Computed values

r²SCAN run on rhombohedral Ta15Ba2O32 (R-3), Ba–Ta antisite pair, charge: 0 (remark: ends as another defect, in which an exchanged atom lies far from the site that it was given) finished: defect formation energy E_form of a closely spaced antisite pair = 6.80 eV
r²SCAN run on orthorhombic NiTiP (Pnma), Ni–Ti antisite pair, charge: 0 finished: defect formation energy E_form of a closely spaced antisite pair = 2.29 eV
r²SCAN run on C15 Cr2Nb, Cr–Nb antisite pair, charge: 0 finished: defect formation energy E_form of a closely spaced antisite pair = 1.34 eV
r²SCAN run on triclinic CuAgF3 (P-1), Ag–Cu antisite pair, charge: 0 finished: defect formation energy E_form of a closely spaced antisite pair = 1.20 eV
r²SCAN run on tetragonal Al5Sc4Y (P4/mmm), Sc–Y antisite pair, charge: 0 finished: defect formation energy E_form of a closely spaced antisite pair = 0.21 eV
r²SCAN run on LaMgNi4 (F-43m), La and Mg on each other's sites, charge: 0 finished: defect formation energy E_form of a closely spaced antisite pair = 0.40 eV
r²SCAN run on orthorhombic Pd2ErSi (Pnma), Pd–Si antisite pair, charge: 0 finished: defect formation energy E_form of a closely spaced antisite pair = 1.74 eV
r2SCAN+rVV10 run on CuPt-ordered In2AsP (R3m), As–In antisite pair, charge: 0 finished: defect formation energy E_form of a closely spaced antisite pair = 3.08 eV